Computed values

With r2SCAN, we obtain for tetragonal intermetallic Sr4SnBi [P4/mmm, No. 123] an E_f of -0.82 eV per atom. Calculations on LaCuMnSe3 [P21/m] with r2SCAN yield an E_f of -1.32 eV per atom. With r2SCAN+U, we obtain for monoclinic cerium iron fluoride (CeFe2F8) [Cm, No. 8] an E_f of -3.23 eV per atom. Calculations on AlInCl6 [C2/c] with MACE-MPA-0+D3(BJ) (machine-learned potential) yield an E_f of -1.54 eV per atom. Calculations on Ba3ZnGa2 [Cmmm] with r2SCAN yield an E_f of -0.29 eV per atom. Calculations on spinel cadmium chromite with r2SCANh yield an E_f of -2.20 eV per atom. With rev-vdW-DF2, we obtain for monoclinic hafnium zirconium titanium sulfide (Hf2ZrTiS8) [Pm, No. 6] an E_f of -1.65 eV per atom. Calculations on monoclinic strontium iron platinum oxide (Sr2FePtO6) [P21/c, No. 14] with r2SCAN yield an E_f of -1.97 eV per atom. Calculations on trigonal sodium neptunium tantalum oxide (NaNpTaO6) [P-31c, No. 163] with r2SCAN yield an E_f of -2.87 eV per atom. Calculations on monoclinic Sr6Sb2AsSe [P21/c, No. 14] with r2SCAN+rVV10 yield an E_f of -1.38 eV per atom. With r2SCAN, we obtain for hexagonal MgRuO2(OH)2 [P63/m, No. 176] an E_f of -1.53 eV per atom. Calculations on LaYAg4 [Cmmm] with r2SCAN yield an E_f of -0.26 eV per atom.